[DFT (PBEsol)] ScTi4In5 (P4/mmm), (110) face, 8.5-Å-thick slab: N(E) within ~0.2 eV of EF = 1.075 states/eV per atom
[GW (G0W0@PBEsol)] TiCo (Pm-3m), -1.2% uniaxial strain parallel to [111]: N(E) within ~0.2 eV of EF = 0.673 states/eV per atom, degree of spin polarisation around EF = 64.91 %
[r²SCAN-L] ordered Ga0.875Al0.125 (Fm-3m): N(E) within ~0.2 eV of EF = 0.401 states/eV per atom
[DFT (PBEsol)] Sc4Zn3Mg (R-3m): N(E) within ~0.2 eV of EF = 0.974 states/eV per atom, GH = 41.41 GPa, Hill-averaged Young's modulus = 104.6 GPa, elastic modulus C11 = 144.9 GPa, elastic modulus C12 = 46.75 GPa, elastic modulus C13 = 28.38 GPa
[DFT (PBEsol)] Ni3Sn-type Ti3In: N(E) within ~0.2 eV of EF = 0.991 states/eV per atom, energy relative to the Pm-3m phase = -6.22 meV per atom
[r2SCAN meta-GGA] Zr2Ag3 (P4/nmm), (100) face, 3.5-Å-thick slab: N(E) within ~0.2 eV of EF = 0.866 states/eV per atom
[MS2] Sc3CoIn (P63/mmc): N(E) within ~0.2 eV of EF = 0.908 states/eV per atom
[r2SCAN meta-GGA] Ba3Pd2Ge4, (110) slab, ca. 8 Å thick, in the ordered crystal's own setting: N(E) within ~0.2 eV of EF = 0.634 states/eV per atom
[DFT (PBEsol)] Hf5Co4Zn (P4/mmm), (110) surface, 4.4 Å film: N(E) within ~0.2 eV of EF = 0.835 states/eV per atom, largest atomic spin magnetic moment = 0.000 μB
[LAK] ruthenium monoboride (P-6m2): N(E) within ~0.2 eV of EF = 0.272 states/eV per atom, mean magnitude of the group velocity on the Fermi surface = 6.819 10⁵ m/s
[optB88-vdW] LuB2C2 (P4/mbm), constrained to the YB2C2 lattice: N(E) within ~0.2 eV of EF = 0.179 states/eV per atom
[SCAN] TaSi2C3 (P3m1), +2% strain along the [0001] axis, no transverse cell relaxation: N(E) within ~0.2 eV of EF = 0.367 states/eV per atom